Simulation summary

With r2SCAN, we obtain for the (010) surface of Pb4SSeTe2 in Cm (11.0 Å film) a surface EA of 3.91 eV. Calculations on the (110) surface of MgHg2Te3 in Cmc21 (ending in MgHgTe2 over MgHgTe2, from the bulk band edges) with HSE06 yield a surface EA of 4.47 eV. With r²SCAN+rVV10, we obtain for a Se6Sn2Te(40-1) slab in C2/m, #12 (terminated by Se over Sn, from the bulk band edges) a surface EA of 5.29 eV. With r²SCAN+rVV10, we obtain for a Ba6S3Se2Te(100) slab in C2/m, #12 (terminated by Ba over BaSeS, from the bulk band edges) a surface EA of 2.13 eV. Calculations on the (110) surface of BaZnGeSe4 in Ama2 (ending in 2 Se over BaZnGe, from the bulk band edges) with HSE06 yield a surface EA of 3.97 eV. With r2SCAN, we obtain for a CuErS3Sr(001) slab in Cmcm, #63 (terminated by a half layer of SrCuS over S, from the bulk band edges) (remark: 4f levels left out) a surface EA of 3.28 eV. Calculations on a silver tellurate(001) slab in C2/c, #15 (terminated by a half layer of Ag over O, from the bulk band edges) with r2SCAN yield a surface EA of 5.62 eV. With HSE06, we obtain for a lead hexafluorozirconate(110) slab in Cmme, #67 (12.5 Å film) a surface EA of 2.76 eV. With HSE06, we obtain for the (001) surface of CaGe4O9 in C2 (ending in O over Ge, from the bulk band edges) a surface EA of 3.86 eV. Calculations on a BaCaF7Ga(001) slab in P2/c, #13 (terminated by 3 F over Ba, from the bulk band edges) with r2SCAN yield a surface EA of 0.60 eV. Calculations on the (11-20) surface of Mg2Zn3Se4Te in R3m (6.2 Å film) with SOGGA yield a surface EA of 3.61 eV. With rVV10, we obtain for an ultrathin sheet of ordered WSe0.5Te1.5 in Cm, #8 (1 layer) (remark: doubtful) a surface EA of 3.64 eV. Calculations on a CN6Si4Y2(001) slab in P2_1/c, #14 (terminated by a half layer of N over N, from the bulk band edges) with r2SCAN yield a surface EA of 1.75 eV. Calculations on an ordered Ba2Ge0.5Si0.5S4(110) slab in Pmc2_1, #26 (terminated by 2 S (out of Ba2GeSiS4) over Ba2GeSiS2 (out of Ba2GeSiS4) and 3 S, from the bulk band edges) with r²SCAN+rVV10 yield a surface EA of 3.79 eV. With LDA, we obtain for the (010) surface of CsVO3 in Pbcm (18.2 Å film) a surface EA of 3.23 eV. Calculations on the (001) surface of Rb2CoCl4 in Pnma (ending in Rb over 2 Cl, pattern: 1 of 2 that end so, from the bulk band edges) with HSE06 yield a surface EA of 2.07 eV.